Calculated properties

r2SCAN+rVV10 run on C18H14ClF3O2 in P21 finished: cell volume V = 764.6 Å³, number of formula units Z = 2, volume per atom = 10.06 Å³
r2SCAN+U run on chromium titanium fluoride CrTi2F9 in Cm finished: cell volume V = 355.4 Å³, number of formula units Z = 2
PBEsol run on CGeMoSn in Pmm2 finished: cell volume V = 75.19 Å³, number of atoms in the cell = 4
r2SCAN+rVV10 run on K2PdS2 in Immm finished: cell volume V = 236.5 Å³, number of formula units Z = 2
r²SCAN run on InAlPAs in R3m finished: cell volume V (hexagonal axes) = 582.1 Å³, number of atoms in the cell = 24
r²SCAN run on open-framework Si (Si24) in Cmcm finished: cell volume V (24 atoms) = 519.6 Å³, volume per atom = 21.65 Å³
r²SCAN run on Rb3V5O14 in P31m finished: cell volume V = 348.5 Å³, number of atoms in the cell = 22, volume per atom = 15.84 Å³
LDA run on magnesium silicide MgSi2 in R-3m finished: cell volume V (hexagonal axes, Z = 3) = 166.9 Å³